Crystal & Space group & Functional & Result \\
\hline
Ac$_{2}$Ti$_{2}$As$_{2}$O$_{3}$ & I4/mmm, no. 139 & r2SCAN & conventional cell volume (Z = 2) 338.0 Å³ \\
ScHfN2 & R-3m & r2SCAN & unit-cell volume (hexagonal axes, 12 atoms) 137.6 Å³ \\